DFT results

With r2SCAN, we obtain for the (112) surface of Ni4Be3Ge (P4/mmm) (remark: on (112), N next to Be, H to Ni) a kinetic barrier to dissociation of surface-bound NH₃ with the r2SCAN meta-GGA of 1.03 eV, a dissociative adsorption barrier of gas-phase NH₃ (r2SCAN) of 0.11 eV and an E_TS for NH₃ dissociation in r2SCAN of 0.113 eV.
With r2SCAN, we obtain for the (100) surface plane of NdCo₂Ga₃ (Cmcm) (remark: on the NdGa side of (100), N next to Nd, H to Ga and Nd) a kinetic barrier to dissociation of surface-bound NH₃ with the r2SCAN meta-GGA of 0.64 eV, a DFT-r2SCAN energy of side-by-side NH₃ dissociation products of -1.62 eV and an E_TS for NH₃ dissociation in r2SCAN of -0.241 eV.